First-principles data

Lu2O3 (110) grown on cubic ZrO2 (110)
functional: r2SCAN+rVV10 with HSE06 band edges
valence offset (film less substrate): -0.271 eV
conduction offset (film less substrate): 0.450 eV

KPdPaSe3 in Cmcm
functional: r2SCAN+rVV10
volume: 25.5 Å³/atom

orthorhombic CrAlGe in Fdd2, #43
functional: DFT-r2SCAN
quadrupole coupling size (Al): 5.92 MHz
highest NQR line (Al): 1.69 MHz
field gradient Vzz (Ge): -6.48 ×10²¹ V/m²
field gradient's asymmetry (Ge): 0.62
quadrupole coupling size (Ge): 30.7 MHz
highest NQR line (Ge): 4.96 MHz

stannite Cu2HgSnTe4
functional: r2SCAN+rVV10
rms displacement along one axis at 0 K (Cu): 0.053 Å
rms displacement along one axis at 0 K (Hg): 0.044 Å
rms displacement along one axis at 0 K (Sn): 0.040 Å
rms displacement along one axis at 0 K (Te): 0.040 Å

trigonal Sc2AlF9 in P-3m1, #164, -0.8% biaxial strain in the (0001) plane
functional: DFT-HSE06
volume: 14.7 Å³/atom

rhombohedral PdHf3S6 in R-3, #148
functional: DFT-r2SCAN
states at the Fermi level per eV per atom of its element (Pd 4d): 0.29
states at the Fermi level per eV per atom of its element (Hf 5d): 0.098
states at the Fermi level per eV per atom of its element (S 3p): 0.047

Sc6P3TeSe2 in C2/m, on the lattice of Sc6As3TeSe2
functional: SevenNet-0 (machine-learned potential)
lowest optical phonon at the zone centre (negative if imaginary): 88.78 cm⁻¹

tetragonal RbCaH2F in P4/mmm, #123, +1.6% uniaxial strain along [100]
functional: N12
energy relative to the unstrained cell: 0.449 meV/atom
uniaxial stress, positive in tension: 0.773 GPa

anti-CdCl2-type cesium oxide
functional: r2SCAN with spin–orbit coupling
undoped Seebeck coefficient with scattering by density of states (900 K): -878 μV/K

monoclinic CdIn2NpCl8 in P2/m, #10
functional: r2SCAN+rVV10
energy above hull: 145 meV/atom
cohesive energy: 3.39 eV/atom
density: 3.94 g/cm³
formation energy with spin-orbit coupling: -1.552 eV/atom

monoclinic Ag2Zn3F8 in C2/m, #12, conduction electrons
functional: HSE06 with spin–orbit coupling
Seebeck coefficient at 900 K (doping 1e+18 per cm³): -549 μV/K
Seebeck coefficient at 900 K (doping 1e+19 per cm³): -352 μV/K
Seebeck coefficient at 900 K (doping 1e+20 per cm³): -167 μV/K

CrB-type molybdenum monoboride
functional: PBEsol+DMFT
largest lasting moment of a d shell in the paramagnet: 0.059 μB
largest instantaneous moment of a d shell: 1.718 μB
mass enhancement of the quasiparticles: 1.086